Compound  Space group  Method  Result
LiAg₃Pb₄Te₄F₄  I4̄2m  DFT-PBEsol  unit cell volume (Z = 2) 692.3 Å³
La₂Cu₄GeSb₃  P4̄m2  DFT-PBEsol  unit cell volume 202.4 Å³; number of atoms in the cell 10
CaAuBi  P6₃mc  r²SCAN+rVV10  unit cell volume 154.0 Å³; number of formula units Z 2
HgTe (mercury(II) telluride)  P4₂/mnm  r²SCANh  unit cell volume (Z = 4) 297.5 Å³; volume per atom 37.19 Å³
BaCoTeO₆  P312  r²SCAN+U+rVV10  unit cell volume 128.1 Å³; number of formula units Z 1
CaSnS₂  P4/mmm  PET-OMat-S (machine-learned potential)  unit cell volume (4 atoms) 97.29 Å³; volume per atom 24.32 Å³
Mg₂Sc₂Ni  I4/mmm  OFR2  unit cell volume (10 atoms) 196.7 Å³
AgAuZnSiS4  I-4  PET-MAD-S 1.6 (machine-learned potential)  unit cell volume 328.8 Å³; number of atoms in the cell 16